Simulation summary

formula  space group  functional  remark  rigidity modulus μ of the isotropic aggregate [GPa]  isotropic modulus of elasticity E [GPa]  isotropic Poisson's ratio  elastic constant C11 [GPa]  elastic constant C12 [GPa]  elastic constant C13 [GPa]  observed
orthorhombic cesium lead tribromide  Pnma  LAK  it relaxed far from the starting structure  6.60  17.8  0.347  32.3  14.6  17.7  Young's modulus = 15.8 GPa